formula	space group	functional	electron density of states mass [m_e]	effective density of conduction states at 300 K [per cm³]	distance to the next conduction band [eV]	hole mass [m_e]	hole density of states mass [m_e]	effective density of valence states at 300 K [per cm³]
Ba2AsF7	C2/c	r2SCAN	6.1	3.8e+20	0.10	11	11	9.1e+20